r2SCAN+rVV10 run on rhombohedral Ba9As4S15 in R3m, no. 160 finished: conventional cell volume (hexagonal axes) = 2481 Å³, number of atoms in the cell = 84
r2SCAN run on rhombohedral BaIrNiZn in R3m, no. 160 finished: cell volume (hexagonal axes, 12 atoms) = 262.0 Å³
PBEsol run on trigonal KGeVCl6 in P312, no. 149 finished: unit cell volume (Z = 1) = 247.8 Å³
r2SCAN+rVV10 run on 4H-gallium selenide finished: cell volume V (Z = 8) = 392.8 Å³
PBEsol run on monoclinic ZrCoSi in P2_1/m, no. 11 finished: volume of the unit cell (Z = 6) = 258.9 Å³, volume per atom = 14.39 Å³
r2SCAN run on Mg2TiO4 in P1 finished: unit cell volume = 374.5 Å³, number of atoms in the cell = 35
r2SCAN+rVV10 run on Bi3SbP4S4 in P1 finished: volume of the unit cell (12 atoms) = 318.6 Å³
LDA run on tetragonal TiRuIrAl in P4mm, no. 99 finished: cell volume (Z = 1) = 53.98 Å³